* WMoSe$_4$ (P$\bar{6}$m2): PET-MAD-S 1.6+D3(BJ) (machine-learned potential) conventional cell volume 124.6 Å³, number of formula units Z 1
* MgHg$_2$SeTe$_2$ (P3m1): r2SCAN conventional cell volume (6 atoms) 196.6 Å³
* Pb$_2$SnS$_3$ (Pmmn): PBEsol conventional cell volume 300.7 Å³, number of atoms in the cell 12
* Gd$_2$Ni$_3$B$_3$C$_2$ (P4/nmm): r2SCAN conventional cell volume (Z = 2) 228.8 Å³
* ZrSiO$_4$ (P2$_1$/c): PBEsol conventional cell volume 120.5 Å³, number of atoms in the cell 12
* NbTi$_3$Si$_4$ (Pm): PBE conventional cell volume (Z = 1) 120.4 Å³
* AgCuZn$_4$ (P4/mmm): HSE06 conventional cell volume (Z = 1) 105.3 Å³
* ZnSnSiO$_5$ (P2$_1$/c): r2SCAN+rVV10 conventional cell volume 394.9 Å³, number of atoms in the cell 32, volume per atom 12.34 Å³
* Hf$_3$Se$_4$Te$_2$ (P$\bar{3}$m1): rVV10 conventional cell volume 248.6 Å³, number of formula units Z 1, volume per atom 27.62 Å³
* Mn$_2$Fe$_3$ (Immm): PET-OMat-S (machine-learned potential) conventional cell volume (10 atoms) 111.9 Å³
* GaS (Pnnm): r2SCAN conventional cell volume 182.7 Å³, number of atoms in the cell 8
* Pd$_2$GeSi (Pmc2$_1$): HSE12+SOC conventional cell volume 121.8 Å³, number of atoms in the cell 8
* MnPd$_3$N (Pm$\bar{3}$m): PBE conventional cell volume (Z = 1) 71.10 Å³
* C30H26F8S2 (P-1): r2SCAN+rVV10 conventional cell volume 610.5 Å³, number of formula units Z 1
* Ag: vdW-DF2 conventional cell volume 80.80 Å³, number of atoms in the cell 4
* FeSb (P63/mmc): MACE-MPA-0 (machine-learned potential) conventional cell volume (Z = 2) 70.74 Å³
* LiLa2CuW4O16 (P1): HSE06 conventional cell volume 326.2 Å³, number of formula units Z 1
* 2H delafossite YCuO$_2$: r2SCAN conventional cell volume 122.8 Å³, number of atoms in the cell 8, volume per atom 15.35 Å³
* AgNbS$_2$ (P6$_3$/mmc): r2SCAN+rVV10 conventional cell volume (Z = 2) 150.8 Å³
* GaAlN2 (I-42d): AM05 conventional cell volume (16 atoms) 174.5 Å³, volume per atom 10.91 Å³
* NaNiAsH (P$\bar{6}$m2): r2SCAN conventional cell volume 50.60 Å³, number of atoms in the cell 4
* La$_2$Pt$_3$GaSn$_4$ (P$\bar{4}$m2): r2SCAN conventional cell volume 229.9 Å³, number of formula units Z 1
* RuNi$_2$Al$_6$ (P$\bar{3}$m1): LDA conventional cell volume (9 atoms) 136.0 Å³, volume per atom 15.11 Å³
* Li$_2$PbTiO$_4$ (I$\bar{4}$m2): PBE conventional cell volume (Z = 2) 203.3 Å³, volume per atom 12.71 Å³
* CuC$_2$N$_2$S$_2$ (C2/m): r2SCAN+rVV10 conventional cell volume 229.6 Å³, number of formula units Z 2, volume per atom 16.40 Å³
* ZrPtSe4 (P2/m): PBE+D3(BJ) conventional cell volume 133.2 Å³, number of atoms in the cell 6, volume per atom 22.20 Å³
* W$_3$GaC$_2$ (P6$_3$/mmc): AM05 conventional cell volume 145.5 Å³, number of atoms in the cell 12, volume per atom 12.12 Å³
* Li$_2$SiF$_6$ (P4$_2$/mnm): HSE06 conventional cell volume (Z = 2) 174.4 Å³, volume per atom 9.690 Å³
* Al$_2$BiSe$_4$ (P4/nnc): PBEsol conventional cell volume 743.9 Å³, number of atoms in the cell 28, volume per atom 26.57 Å³
* BaMg$_4$Y (P$\bar{6}$m2): PET-MAD-S 1.6 (machine-learned potential) conventional cell volume (Z = 2) 360.0 Å³, volume per atom 30.00 Å³
* Cs$_2$AgRhCl$_6$ (P$\bar{3}$m1): PBEsol conventional cell volume 285.9 Å³, number of atoms in the cell 10, volume per atom 28.59 Å³
* ScZr$_4$Se$_8$ (R$\bar{3}$m): r2SCAN conventional cell volume (hexagonal axes, 39 atoms) 942.6 Å³